Simulation summary

Q: What does HSE06 give for the Ag2AlBO4(101) surface (I-4) (BO-terminated, with O beneath, from the bulk band edges)?
A: The surface EA is 5.44 eV.

Task: estimate the HSE06 result for FrSnP (P63mc).
Answer: calculated bandgap 0.76 eV

Q: What does r²SCAN and r²SCAN+rVV10 give for ordered Cd0.8Zn0.2Se (R3m)?
A: The refractive index for light polarized perpendicular to the c axis is 2.557 and the refractive index for light polarized along the c axis is 2.565.

Q: What does r2SCAN give for PdTiTeO6 (P-31c)?
A: The palladium 4d occupation number per atom is 8.4, the Pd 4d-band center vs. VBM (occupied states) is -1.87 eV, the titanium 3d occupation number per atom is 1.9, the Ti 3d-band center vs. VBM (occupied states) is -3.88 eV, the tellurium 5s occupation number per atom is 0.7 and the Te 5s-band center vs. VBM (occupied states) is -10.07 eV.

Q: What does PBE0 give for Be on Ga's site next to N on O's site in β-Ga2O3 (C2/m) (remark: the host may rearrange around Be_Ga–N_O(+3))?
A: The association energy (Be_Ga[0] + N_O[+3] ⇌ (Be_Ga-N_O)[+3], positive if bound) is 2.16 eV.

Q: What does r²SCAN+U shifted to the HSE06 gap give for AgCrF5 (C2/m)?
A: The calculated absorption onset energy minus bandgap is 0.21 eV, the threshold energy for direct absorption of 10 per micrometer is 2.43 eV, the absorption coefficient at 589 nm from direct transitions is 0.00 per μm and the maximum theoretical PV efficiency for a 0.5-micrometer-thick absorber (direct absorption only) is 16.3 %.

Q: What does r²SCAN+rVV10 give for Cs8As2Te (Immm)?
A: The m*_DOS (electrons) is 0.36 m₀, the conduction band effective density of states N_c at room temperature is 5.4e+18 cm⁻³, the energy distance from the lowest conduction band to the next is 0.83 eV, the effective hole mass is 2.1 m₀, the density-of-states mass m_d* for holes is 3.4 m₀ and the effective density of states in the valence band at room temperature is 1.6e+20 cm⁻³.

Q: What does r²SCAN+rVV10 give for CuC4N2H4Cl2 (C2/m)?
A: The copper 3d occupation number per atom is 9.3, the Cu 3d-band center vs. VBM (occupied states) is -2.16 eV, the carbon 2p occupation number per atom is 2.4, the C 2p-band center vs. VBM (occupied states) is -5.52 eV, the nitrogen 2p occupation number per atom is 3.2 and the N 2p-band center vs. VBM (occupied states) is -5.28 eV.

Task: estimate the r2SCAN result for Zr6GaBi2 (P-62m) (remark: metallic, and in good metals electrons carry most of the heat).
Answer: electron thermal conductivity k_e at room temperature (WF law) 13 W/(m·K), Pugh's ratio B/G 1.99, longitudinal sound velocity v_L 4.63 km/s, transverse acoustic velocity 2.54 km/s, average sound velocity 2.83 km/s, θ_D 297 K and minimum lattice contribution to the thermal conductivity 0.67 W/(m·K)

Q: What does r2SCAN give for nickel disilicide (NiSi2) (Fm-3m)?
A: The bulk modulus K is 162 GPa.

Q: What does r²SCAN+rVV10 give for strontium zirconium selenide (SrZrSe3) (Pnma) (at 600 kelvin)?
A: The median phonon mean free path for heat conduction is 4.5 nm, the median group velocity v_g of the heat carriers is 2.0 km/s and the median phonon lifetime (heat-carrying modes) is 2.4 ps.

Q: What does r²SCAN+rVV10 give for IrS4 (P21/c)?
A: The stiffness matrix element C11 is 46.8 GPa, the stiffness matrix element C12 is 29.1 GPa, the stiffness matrix element C13 is 42.9 GPa, the stiffness matrix element C22 is 164 GPa, the stiffness matrix element C23 is 44.6 GPa and the stiffness matrix element C33 is 108 GPa.

Q: What does r²SCAN+rVV10 with HSE06 band edges give for Ca-site Mn (Mn_Ca) in SrCa2P2 (P-3m1)?
A: The 0–0 transition energy for electron capture starting from charge state +1 is 2.01 eV, the reorganization energy for electron capture by the q = +1 defect is 0.32 eV, the average phonon energy ⟨ħω⟩ for electron trapping at a defect of charge +1 is 26 meV and the free-to-bound emission peak (radiative electron capture, initial q = +1) is 1.69 eV.

Task: estimate the r2SCAN result for the (10-12) face of vanadium monoselenide (VSe) (P63/mmc) (Se-terminated, with 2 V beneath).
Answer: E − E_VBM of occupied surface states 0.14 eV, lowest empty surface level below the bottom of the conduction band 0.45 eV and half the trace of the surface stress tensor (tensile positive) 1.3 N/m

Q: What does r²SCAN, harmonic give for YZn5 (P6/mmm)?
A: The maximum phonon frequency (r2SCAN) is 270 cm^-1, the r2SCAN frequency of the softest cell-doubling mode (imaginary shown as negative) is 46 cm^-1, the r2SCAN ratio of the top to the bottom of the first phonon gap (1 if gapless) is 1, the single-axis r.m.s. atomic displacement √⟨u²⟩ of Zn at T = 0 K (r2SCAN meta-GGA) is 0.0462 Å, the average vibrational frequency of Zn (r2SCAN) is 144 cm^-1 and the Zn-sublattice mean force constant at the r2SCAN level is 91 N/m.

Q: What does r2SCAN give for zinc gallate (ZnGa2O4) (Imma) (at 600 kelvin)?
A: The lattice thermal conductivity (k_L) is 8.8 W/(m·K), the lattice thermal conductivity without isotope scattering is 8.9 W/(m·K), the phonon thermal conductivity κ_ph in grains of size 100 nm is 5.3 W/(m·K), the lattice heat diffusivity is 2.4 mm²/s, the heat capacity at constant volume (C_v) is 3.75 MJ/(m³ K) and the heat-capacity-weighted phonon–phonon linewidth in per cent of frequency is 3.9.